Within r2SCAN+rVV10, RbGeSbS4 in #14 is found to have a distance to the convex hull of 0.0 meV atom⁻¹, an atomization energy per atom of 3.56 eV atom⁻¹, a D_calc of 3.53 g cm⁻³ and a spin-orbit-corrected formation energy per atom of -0.703 eV atom⁻¹.
Within r2SCAN+rVV10, Li2CdPuCl8 in #10 is found to have a distance to the convex hull of 46 meV atom⁻¹, an atomization energy per atom of 3.48 eV atom⁻¹, a D_calc of 3.79 g cm⁻³ and a spin-orbit-corrected formation energy per atom of -1.927 eV atom⁻¹.
SrCaLaSbO6 in #7 was studied in DFT (r2SCAN), where its distance to the convex hull equals 0.0 meV atom⁻¹, its atomization energy per atom equals 5.66 eV atom⁻¹, its D_calc equals 5.70 g cm⁻³ and its spin-orbit-corrected formation energy per atom equals -2.916 eV atom⁻¹.
Within DFT (r2SCAN), BaPtF6 in #148 is found to have a distance to the convex hull of 0.0 meV atom⁻¹, an atomization energy per atom of 4.30 eV atom⁻¹, a D_calc of 6.52 g cm⁻³ and a spin-orbit-corrected formation energy per atom of -2.694 eV atom⁻¹.
GdSbBr6 in C2 was studied in r2SCAN+rVV10, where its distance to the convex hull equals 23 meV atom⁻¹, its atomization energy per atom equals 3.36 eV atom⁻¹, its D_calc equals 4.57 g cm⁻³ and its spin-orbit-corrected formation energy per atom equals -1.360 eV atom⁻¹.
CuCmS2 in #14 was studied in DFT (r2SCAN), where its distance to the convex hull equals 0.0 meV atom⁻¹, its atomization energy per atom equals 4.93 eV atom⁻¹, its D_calc equals 8.04 g cm⁻³, its M_tot equals 0.00 μB per formula unit and its spin-orbit-corrected formation energy per atom equals -1.517 eV atom⁻¹.
Tl2Ca2O5 in #36 was studied in DFT (r2SCAN), where its distance to the convex hull equals 0.0 meV atom⁻¹, its atomization energy per atom equals 4.39 eV atom⁻¹, its D_calc equals 7.43 g cm⁻³ and its spin-orbit-corrected formation energy per atom equals -1.867 eV atom⁻¹.
Within r2SCAN+rVV10, Rb2SrCdBi2 in #26 is found to have a distance to the convex hull of 0.0 meV atom⁻¹, an atomization energy per atom of 2.34 eV atom⁻¹, a D_calc of 5.95 g cm⁻³ and a spin-orbit-corrected formation energy per atom of -0.654 eV atom⁻¹.
TlCdFeCl5 in #15 was studied in r2SCAN+U+rVV10, where its distance to the convex hull equals 59 meV atom⁻¹, its D_calc equals 4.22 g cm⁻³ and its spin-orbit-corrected formation energy per atom equals -1.193 eV atom⁻¹.
Within DFT (r2SCAN), RbNa2SbO4 in #121 is found to have a distance to the convex hull of 48 meV atom⁻¹, an atomization energy per atom of 3.84 eV atom⁻¹, a D_calc of 3.88 g cm⁻³ and a spin-orbit-corrected formation energy per atom of -1.733 eV atom⁻¹.
LaCuBr4 in C2/c was studied in r2SCAN+rVV10, where its distance to the convex hull equals 46 meV atom⁻¹, its atomization energy per atom equals 3.99 eV atom⁻¹ and its D_calc equals 4.95 g cm⁻³.
Within r2SCAN+U, K2NaMnO4 in Fddd is found to have a distance to the convex hull of 0.0 meV atom⁻¹ and a D_calc of 2.94 g cm⁻³.
LiInHfBr6 in #163 was studied in r2SCAN+rVV10, where its distance to the convex hull equals 41 meV atom⁻¹, its atomization energy per atom equals 3.62 eV atom⁻¹, its D_calc equals 4.56 g cm⁻³ and its spin-orbit-corrected formation energy per atom equals -1.412 eV atom⁻¹.
Na2MgInF7 in #62 was studied in DFT (r2SCAN), where its distance to the convex hull equals 0.0 meV atom⁻¹, its atomization energy per atom equals 4.31 eV atom⁻¹ and its D_calc equals 3.80 g cm⁻³.
Within DFT (r2SCAN), K2AgF4 in #14 is found to have a distance to the convex hull of 0.0 meV atom⁻¹, an atomization energy per atom of 3.46 eV atom⁻¹ and a D_calc of 3.59 g cm⁻³.
Within DFT (r2SCAN), CsNaCeO3 in #11 is found to have a distance to the convex hull of 60 meV atom⁻¹, an atomization energy per atom of 4.91 eV atom⁻¹ and a D_calc of 4.68 g cm⁻³.
Within r2SCAN+U, Sr2FeMoO6 in #14 is found to have a distance to the convex hull of 0.0 meV atom⁻¹ and a D_calc of 5.69 g cm⁻³. In the lab, Sr2FeMoO6 (double perovskite, P4/mmm) shows a density of 5714 kg/m³.
Within r2SCAN+rVV10, Y6NiI10 in #2 is found to have a distance to the convex hull of 0.0 meV atom⁻¹, an atomization energy per atom of 4.08 eV atom⁻¹, a D_calc of 5.02 g cm⁻³ and a spin-orbit-corrected formation energy per atom of -1.391 eV atom⁻¹.
CuSbAsO6 in #15 was studied in DFT (r2SCAN), where its distance to the convex hull equals 62 meV atom⁻¹, its atomization energy per atom equals 4.13 eV atom⁻¹, its D_calc equals 6.06 g cm⁻³ and its spin-orbit-corrected formation energy per atom equals -1.201 eV atom⁻¹.
AsS in P212121 was studied in r2SCAN+rVV10, where its distance to the convex hull equals 122 meV atom⁻¹, its atomization energy per atom equals 3.11 eV atom⁻¹ and its D_calc equals 3.21 g cm⁻³. Experimentally, AsS (P21/c) has a density of 3.55 g/cm³.
TmLuCu2O2Se2 in P4mm was studied in DFT (r2SCAN) (remark: 4f levels left out), where its distance to the convex hull equals 31 meV atom⁻¹ and its D_calc equals 8.69 g cm⁻³.
FrK2Au3Sb2 in #166 was studied in r2SCAN+rVV10, where its distance to the convex hull equals 0.0 meV atom⁻¹, its D_calc equals 7.46 g cm⁻³ and its spin-orbit-corrected formation energy per atom equals -0.512 eV atom⁻¹.
Within r2SCAN+rVV10, Tb4OsCl4 in #15 (remark: 4f levels left out) is found to have a distance to the convex hull of 0.0 meV atom⁻¹, a D_calc of 6.86 g cm⁻³ and a spin-orbit-corrected formation energy per atom of -1.816 eV atom⁻¹.
Sr3Ta2O8 in C2/c was studied in DFT (r2SCAN), where its distance to the convex hull equals 68 meV atom⁻¹, its atomization energy per atom equals 6.63 eV atom⁻¹, its D_calc equals 6.28 g cm⁻³ and its spin-orbit-corrected formation energy per atom equals -3.238 eV atom⁻¹.